DFT results

ilmenite-type MgSnO3 (R-3), self-trapped hole
functional: r2SCAN meta-GGA
trapping energy: 0.67 eV
level above valence band: 1.81 eV
distortion energy: 1.14 eV